Simulation summary

amorphous Si61Ca39 oxynitride with 45% N by r2SCAN (remark: a learned potential made the glass) => ε(0) 10.574
monoclinic CuPdF₄ (P2₁/c, monoclinic) by r2SCAN and HSE06 => εs 4.5